Computed values

PBEsol run on NbAu2 intermetallic (P6/mmm, no. 191), (10-10) slab, film thickness 8.0 Å finished: N(E) within ~0.2 eV of EF = 0.920 states/eV per atom
r2SCAN+rVV10 run on cubic strontium fluoride (110)/tetragonal tin dioxide (100) finished: interface separation energy = 0.67 J/m2, shortest distance across the interface = 2.05 angstrom, dipole potential step across the interface = -2.40 eV